BaPdBiO6 (space group P312) (on the lattice of BaPdSbO6) was studied in DFT-r2SCAN, where its softest optical mode frequency at q = 0 (negative if unstable) equals 91.31 cm⁻¹.
orthorhombic BeSiN2 (space group Pna21) (-0.8% biaxial strain in the (001) plane) was studied in DFT-r2SCAN, where its softest optical mode frequency at q = 0 (negative if unstable) equals 303.4 cm⁻¹, its mean electronic dielectric constant ε∞ equals 4.266 and its n_avg (long-wavelength limit, mean over directions) equals 2.065.
tetragonal Cd2GeP4Sn (space group I-4, no. 82) (+3.6% equibiaxial strain in (100)) was studied in DFT-PBEsol, where its softest optical mode frequency at q = 0 (negative if unstable) equals 59.87 cm⁻¹.
TaPd2 (space group Immm) (-2.25% uniaxial strain along [001], other dimensions held) was studied in PET-OMat-S (machine-learned potential), where its softest optical mode frequency at q = 0 (negative if unstable) equals 116.3 cm⁻¹.
MnCo2Pb (space group Fm-3m) was studied in DFT-PBEsol, where its softest optical mode frequency at q = 0 (negative if unstable) equals 179.8 cm⁻¹.
Within AM05, L21 AlNi2Ta is found to have a softest optical mode frequency at q = 0 (negative if unstable) of 130.4 cm⁻¹.
Within PET-MAD-S 1.6 (machine-learned potential), Hf4InPC2 (space group P-6m2) is found to have a softest optical mode frequency at q = 0 (negative if unstable) of 53.76 cm⁻¹.
cubic AgF6Rb2Rh (space group Fm-3m, no. 225) (constrained to the Cs2AgRhF6 lattice) was studied in DFT-r2SCAN, where its softest optical mode frequency at q = 0 (negative if unstable) equals 31.66 cm⁻¹, its mean electronic dielectric constant ε∞ equals 2.916, its n_avg (long-wavelength limit, mean over directions) equals 1.708 and its Δn (ne − no) equals 0.000.
orthorhombic BaSi2 (space group Pnma) (+1.5% uniaxial strain along [001]) was studied in DFT-r2SCAN, where its softest optical mode frequency at q = 0 (negative if unstable) equals 53.76 cm⁻¹.
Mg3Y3AgSi2 (space group P-62m) was studied in PET-OMat-S (machine-learned potential), where its softest optical mode frequency at q = 0 (negative if unstable) equals 106.3 cm⁻¹.
monoclinic HfPtSSe3 (space group Pm, no. 6) was studied in rVV10, where its softest optical mode frequency at q = 0 (negative if unstable) equals 62.18 cm⁻¹.
Within DFT (LDA), monoclinic AgCNO (space group P21/m, no. 11) (-1% equibiaxial strain in (001)) is found to have a softest optical mode frequency at q = 0 (negative if unstable) of 30.10 cm⁻¹.
Within PET-OMAD-S (machine-learned potential), rhombohedral BrIRb2 (space group R-3m, no. 166) is found to have a softest optical mode frequency at q = 0 (negative if unstable) of 54.94 cm⁻¹.
tetragonal As2In4PSb (space group P-42m, no. 111) was studied in DFT (LDA), where its softest optical mode frequency at q = 0 (negative if unstable) equals 47.60 cm⁻¹.
Within optB88-vdW, trigonal As3B3GaSb (space group P3m1, no. 156) is found to have a softest optical mode frequency at q = 0 (negative if unstable) of 56.77 cm⁻¹.
monoclinic O8Ta2W (space group Cm, no. 8) (+2.25% equibiaxial strain in (001)) was studied in SevenNet-0 (machine-learned potential), where its softest optical mode frequency at q = 0 (negative if unstable) equals -207.9 cm⁻¹.
Mg2Cd2ZnS5 (space group I-4m2) was studied in DFT-PBEsol, where its softest optical mode frequency at q = 0 (negative if unstable) equals 45.99 cm⁻¹, its mean electronic dielectric constant ε∞ equals 5.298, its average κL at 300 K equals 7.409 W/mK, its κL perpendicular to c at 300 K equals 8.574 W/mK, its mean phonon thermal conductivity κph at 300 K, excluding phonon-isotope scattering equals 7.625 W/mK and its n_avg (long-wavelength limit, mean over directions) equals 2.302.
hexagonal NNi3 ((10-10)-plane biaxial strain: +2.4%, cell clamped out of plane) was studied in PET-OMAD-S (machine-learned potential), where its softest optical mode frequency at q = 0 (negative if unstable) equals 139.8 cm⁻¹.
Within DFT-HSE06, Sr2Ca4TeSe5 (space group C2) (+3.38% shear strain between [100] and [010]) is found to have a softest optical mode frequency at q = 0 (negative if unstable) of 81.65 cm⁻¹.
tetragonal MgSSe4Zn4 (space group I-4m2, no. 119) ([001] axis strained uniaxially by +1%) was studied in DFT-HSE06, where its softest optical mode frequency at q = 0 (negative if unstable) equals 49.79 cm⁻¹.
tetragonal AuInO4Ra2 (space group P4/mmm, no. 123) (+0.75% equibiaxial strain in (110)) was studied in DFT-HSE06, where its softest optical mode frequency at q = 0 (negative if unstable) equals 54.01 cm⁻¹.
BaIrNiCu (space group R3m) (-0.8% biaxial strain in the (0001) plane) was studied in DFT-r2SCAN, where its softest optical mode frequency at q = 0 (negative if unstable) equals 49.75 cm⁻¹.
tetragonal GeLi2MoN4 (space group I-4, no. 82) (+1% equibiaxial strain in (001)) was studied in DFT-r2SCAN, where its softest optical mode frequency at q = 0 (negative if unstable) equals 245.5 cm⁻¹.
Within DFT-PBEsol, chalcopyrite CuGaTe2 (+3% axial strain along [110] at fixed cross-section) is found to have a softest optical mode frequency at q = 0 (negative if unstable) of 57.82 cm⁻¹.